Simulation summary

formula & space group & method & result \\
\hline
VWAsP & #31 & r2SCAN+rVV10 & cell volume (Z = 2) 118.8 Å³ \\
monoclinic silver(I) carbonate & - & DFT (PBEsol) & unit-cell volume 147.7 Å³; number of atoms in the cell 12; volume per atom 12.31 Å³ \\